Calculated properties

* MoLi4O4 in Cmcm, #63: r2SCAN meta-GGA total magnetic moment 0.00 μB per formula unit
* ScTa3N6 in Ia-3: r2SCAN+rVV10 total magnetic moment 0.00 μB per formula unit
* Pt7Co in Fm-3m, #225: r2SCAN meta-GGA total magnetic moment 4.66 μB per formula unit
* ErTi31C31H in C2/m: r2SCAN meta-GGA (remark: 4f moments left out) total magnetic moment 0.00 μB per formula unit
* V2W3C5 in P-6m2: r2SCAN meta-GGA total magnetic moment 0.00 μB per formula unit
* GaCoTl2F7 in Imma, #74: r2SCAN meta-GGA total magnetic moment 0.00 μB per formula unit
* TaSc2C2N in P-3m1, #164: revTPSS total magnetic moment 0.00 μB per formula unit
* RhEuSiN in P4/nmm, #129: r2SCAN meta-GGA total magnetic moment 0.00 μB per formula unit
* Ti3Co2ZnN3 in P4/mmm, #123: r2SCAN meta-GGA total magnetic moment 0.00 μB per formula unit
* Pd2CoAu in P4/mmm: PBEsol+SOC total magnetic moment 2.54 μB per formula unit
* IrEuGe3 in I4mm, #107: PBE+D3 (remark: in its own antiferromagnetic order) total magnetic moment 0.00 μB per formula unit
* Pt4Co5Ti in P4/mmm, #123: WC (remark: another spin order may be lower) total magnetic moment 8.96 μB per formula unit
* Fe3CuPtNi7 in Pmmm: r2SCAN meta-GGA (remark: another spin order may be lower) total magnetic moment 14.63 μB per formula unit
* Co4La15SrLi4O32 in C2, #5: r2SCAN+U total magnetic moment 0.00 μB per formula unit
* Ba(IO3)2·H2O in C2/c, #15: r2SCAN+rVV10 total magnetic moment 0.00 μB per formula unit
* HgCu2Zr in Fm-3m, #225: r2SCAN meta-GGA total magnetic moment 0.00 μB per formula unit
* CuGd2RbSe4 in Cmcm, #63: r2SCAN+rVV10 total magnetic moment 0.00 μB per formula unit
* GaMg6Si2 in P-3m1, #164: r2SCAN meta-GGA total magnetic moment 0.00 μB per formula unit
* Be2Ni3 in P4/mmm, #123: r2SCAN meta-GGA (remark: the magnetic order is undecided) total magnetic moment 0.00 μB per formula unit
* MnSr2O2Cl2 in I4/mmm, #139: HSE06 hybrid DFT (remark: other calculations of this phase find no net moment) total magnetic moment 5.00 μB per formula unit
* Cr4S3Se3 in R3: DFT (PBEsol) total magnetic moment 0.00 μB per formula unit
* NdBiSbO4Br in I4/mmm: HSE06 hybrid DFT (remark: another spin order may be lower) total magnetic moment 3.00 μB per formula unit
* NiCs3Br5 in I4/mcm, #140: DFT (PBE) total magnetic moment 2.00 μB per formula unit
* MnLuAsSe in Pmmn, #59: r2SCAN meta-GGA total magnetic moment 0.00 μB per formula unit